Calculated properties

Q: What does r²SCAN give for Na4BiSc3S8 [R-3m]?
A: The electron density of states mass is 1.7 m_e, the effective density of conduction states at 300 K is 5.5e+19 per cm³, the distance to the next conduction band is 0.00 eV, the hole mass is 1.4 m_e, the hole density of states mass is 6.4 m_e and the effective density of valence states at 300 K is 4.1e+20 per cm³.

Q: What does r2SCAN+rVV10 give for FeLa [R-3m]?
A: The wavelength (dip in reflectance) is 580 nm and the reflectance (dip in reflectance) is 54 %.

Q: What does r²SCAN give for PrOs4B4 [P42/n]?
A: The states at the Fermi level per eV per atom of its element (Pr 5d) is 0.30, the states at the Fermi level per eV per atom of its element (Os 5d) is 1.20 and the states at the Fermi level per eV per atom of its element (B 2p) is 0.18.

Q: What does r2SCAN+rVV10 give for Hg3SbAsS3 [P2_1/c]?
A: The energy above hull is 0.0 meV/atom, the cohesive energy is 2.37 eV/atom, the density is 7.38 g/cm³ and the formation energy with spin-orbit coupling is -0.209 eV/atom.
Experimentally, Hg3SbAsS3 (tvalchrelidzeite, P21) has a density of 7.505 g/cm³ (X-ray density).